Calculated properties

According to DFT-r2SCAN, Ca2NiAl3 (space group P63/mmc) has an orbital-resolved DOS at EF for Ca 3d (eV⁻¹ per Ca atom) of 0.30, an orbital-resolved DOS at EF for Ni 3d (eV⁻¹ per Ni atom) of 0.47 and an orbital-resolved DOS at EF for Al 3p (eV⁻¹ per Al atom) of 0.43.

According to DFT-r2SCAN, Cu2Ti3O8 (space group C2/m) has a rigidity modulus of 68.6 GPa, an E of 177 GPa, a ν of 0.29, a volumetric mass density of 4.70 g/cc, a bulk modulus of elasticity of 130 GPa and a universal anisotropy factor AU of 1.2.

At the DFT-HSE06 level, a random substitutional alloy of Zn0.625Mg0.375GeP2 (space group I-42d) shows a bandgap to the lowest conduction state at the zone-edge wave vector (0.5, 0.5, 0) of 2.16 eV.

According to DFT-HSE06, orthorhombic perovskite YScO3 has a magnetization M of 0.00 μ_B/atom.

At the DFT-r2SCAN level, V2IrC (space group R-3m) shows an electrical resistivity at 300 K of 25.0 μΩ cm.

According to r2SCAN+rVV10, α-Al (100) on tetragonal CdZnTe2 (100) [zincblende (110)], coincidence cell 3 (remark: this method failed a lab check: work of separation) has an interfacial work of separation of 0.562 J/m².

According to DFT-r2SCAN, AgPdIrO6 (space group P-31c) has an energy width of the spin-wave spectrum of 53 meV.

At the r2SCAN+rVV10 level, C16H15AgN4O3S (space group P-1) shows an effective mass of electrons at an angle of 6° to [110] of 1.1 m₀, a conduction-band effective mass at 25° from the a axis of 3.8 m₀ and a conduction-band effective mass normal to the (001) plane of 25 m₀.

According to r2SCAN+rVV10, Cmcm SrSn(010) on Pnma Ni2Si(101) has an interfacial work of separation of 1.63 J/m², a shortest distance across the interface of 2.65 angstrom and a contact potential of -2.75 eV.

According to r2SCAN+rVV10 shifted to the HSE06 gap, Cs3Cd2SnCl9 (space group P-3m1) has a RI (long-wavelength limit) of 1.90, an ion-clamped dielectric constant of 3.63, a n(589 nm) of 1.99, an optical anisotropy Δn in the long-wavelength limit of 0.007, a birefringence at a wavelength of 589 nm of 0.008 and a direct-transition absorption onset at α = 1 × 10⁴ cm⁻¹ of 3.38 eV.

According to PBEsol+DMFT, Rh (space group Fm-3m) (+1% uniaxial strain along [110]) has a max. long-lived d moment (PM state) of 0.134 Bohr magnetons, a maximum equal-time d-shell moment of 1.326 Bohr magnetons and a m*/m_band of 1.232.

At the r2SCAN with HSE06 band edges level, Y_{i} in Y3Ga5O12 (space group Ia-3d) shows a (1+/0) defect level above the top of the valence band of 5.32 eV and a (1+/0) defect level below the bottom of the conduction band of 0.03 eV.

At the PBEsol+D3 level, t-Se (under 6 GPa) (remark: doubtful: the gap is so narrow that the bands may be crossed or inverted) shows a calculated band gap of 0.12 eV. As measured, Se (hexagonal, P3121) at ambient pressure has a band gap of 1.74 eV (300 K).

At the DFT-r2SCAN level, Ca2B2O5 (space group P21/c) shows a nearest-neighbour bond length d(B–O) of 1.36 angstrom and a nearest-neighbour bond length d(Ca–O) of 2.29 angstrom.

At the DFT-r2SCAN level, Ir3Cu2Zn3 (space group Immm) shows a N(E) within ~0.2 eV of EF of 0.561 states/eV per atom.

According to DFT-r2SCAN, Y3Cu7Al2 (space group R-3m) has an optical absorption per unit volume of a small spherical particle in water between 400 and 700 nm of 28 μm²/μm³ and an optical absorption per unit volume of a small spherical particle in water between 700 and 1350 nm of 4.6 μm²/μm³.

At the r2SCAN+rVV10 level, Ca4MgO5 (space group I4) shows a volumetric mass density of 3.42 g/cc, an energy relative to the most stable decomposition products of 67 meV/atom and a cohesive energy of the solid of 5.65 eV per atom.

According to r2SCAN+rVV10, TeSe (space group Fddd) has an electron band mass of 0.61 m₀.

At the DFT-PBEsol level, Zr2ZnN (space group Cmcm) shows a calculated band gap of 0.00 eV.

According to r2SCAN with HSE06 band edges, Pt_{Zr} in ferroelectric orthorhombic ZrO2 (growth conditions giving the lowest defect formation energy) has a formation energy (EF = Eg/2) of 1.66 eV.

According to DFT-PBEsol, FePt2Ni (space group P4/mmm) (-0.75% uniaxial strain along [001]) has a N(E) within ~0.2 eV of EF of 0.885 states/eV per atom, an avg. Fermi velocity vF of 3.255 10⁵ m/s, a DOS spin polarization near EF of -54.81 %, a largest on-site spin moment of 3.165 Bohr magnetons, an E_strain of 0.448 meV/atom and an applied uniaxial stress (σ > 0 for tension) of -1.449 GPa.

According to r2SCAN+rVV10 shifted to the HSE06 gap, C18H48GeSi4 (space group R3) has a RI (long-wavelength limit) of 1.68, an ion-clamped dielectric constant of 2.81, a n(589 nm) of 1.70, an optical anisotropy Δn in the long-wavelength limit of 0.003, a birefringence at a wavelength of 589 nm of 0.005 and a V-number of 36.

According to DFT-HSE06, NaAlO2 (space group Pna21) has a calculated min. direct gap of 5.81 eV.

At the r2SCAN+rVV10 level, Hg6As2BrCl2 (space group P-1) shows a V/N of 27.5 Å³ per atom.